First-principles data

crystal	symmetry	method	bulk elastic modulus [GPa]
K2SF6	Fm-3m	PET-MAD-S 1.6 (machine-learned potential)	23
Cu4Si2SeS5	P1	r2SCAN	85